Q: What does r²SCAN give for Ni2NbSb [No. 194]?
A: The absorption of a small sphere in water (400 to 700 nm) is 8.8 μm²/μm³ and the absorption of a small sphere in water (700 to 1350 nm) is 4.0 μm²/μm³.

Task: estimate the r²SCAN result for PtGa2Al [Cmcm].
Answer: absorption of a small sphere in water (400 to 700 nm) 10 μm²/μm³ and absorption of a small sphere in water (700 to 1350 nm) 4.5 μm²/μm³

Q: What does r²SCAN give for Sr3ScZn4 [P4/mmm]?
A: The absorption of a small sphere in water (400 to 700 nm) is 30 μm²/μm³ and the absorption of a small sphere in water (700 to 1350 nm) is 7.2 μm²/μm³.

Q: What does r²SCAN give for Y4Mg3Cd [P4/mmm]?
A: The absorption of a small sphere in water (400 to 700 nm) is 20 μm²/μm³ and the absorption of a small sphere in water (700 to 1350 nm) is 6.9 μm²/μm³.

Q: What does r²SCAN give for La2PdPt3Zn4 [No. 115]?
A: The absorption of a small sphere in water (400 to 700 nm) is 21 μm²/μm³ and the absorption of a small sphere in water (700 to 1350 nm) is 5.2 μm²/μm³.

Task: estimate the r²SCAN result for ScNbCo [No. 12].
Answer: absorption of a small sphere in water (400 to 700 nm) 11 μm²/μm³ and absorption of a small sphere in water (700 to 1350 nm) 4.5 μm²/μm³

Q: What does r²SCAN give for La3ZnGa2 [No. 123]?
A: The absorption of a small sphere in water (400 to 700 nm) is 16 μm²/μm³ and the absorption of a small sphere in water (700 to 1350 nm) is 3.7 μm²/μm³.